Calculated properties

[r2SCAN+D4] titanium pyroarsenate [C2]: cell volume = 251.0 Å³, number of atoms in the cell = 20, volume per atom = 12.55 Å³